Computed values

| formula | space group | case | theory | remark | result |
|---|---|---|---|---|---|
| AgCu$_{5}$ | P4/mmm, tetragonal | - | PET-MAD-S 1.6 (machine-learned potential) | without LO-TO splitting | highest Γ-point phonon frequency 236 cm-1 |
| C$_{4}$H$_{4}$N$_{8}$O$_{2}$ | P2$_{1}$/c, monoclinic | - | HSE06+D3(BJ) | - | theoretical bandgap energy 3.5 eV |
| Al5P3Se3 | Pmm2 | holes | HSE06 + spin-orbit coupling | - | S (600 K, doping 1e+18 cm⁻³) 619 μV K⁻¹; S (600 K, doping 1e+19 cm⁻³) 421 μV K⁻¹; S (600 K, doping 1e+20 cm⁻³) 225 μV K⁻¹; S (600 K, doping 1e+21 cm⁻³) 54 μV K⁻¹ |
| NbSbZr | I4/mmm, tetragonal | under biaxial strain of +1% in the (100) plane | r2SCAN meta-GGA | - | lowest zone-center optical phonon frequency (negative if imaginary) 85.31 cm-1 |